First-principles data

Crystal; Method; Remark; Result
Cd0.4375Zn0.5625S/GaSb0.4375P0.5625, strained to GaAs (110); HSE06 with spin–orbit coupling; -; "Ev(Zn0.5625Cd0.4375S) - Ev(GaP0.5625Sb0.4375) -1.814 eV; computed band gap of Cd0.4375Zn0.5625S 2.556 eV; computed band gap of GaSb0.4375P0.5625 1.209 eV"
LaAlO3/NaTaO3 on NaTaO3(001); a dielectric-dependent hybrid with spin–orbit coupling; -; "Ev(LaAlO3) - Ev(NaTaO3) 0.406 eV; computed band gap of LaAlO3 5.395 eV; computed band gap of NaTaO3 4.481 eV"
β-Ga1.25Al0.75O3/β-Al0.5In0.25Ga1.25O3, strained to β-Al0.5In0.25Ga1.25O3 (001); a dielectric-dependent hybrid with spin–orbit coupling; this method failed a lab check: barrier for holes; Ev(β-Ga1.25Al0.75O3) - Ev(β-Al0.5In0.25Ga1.25O3) -0.088 eV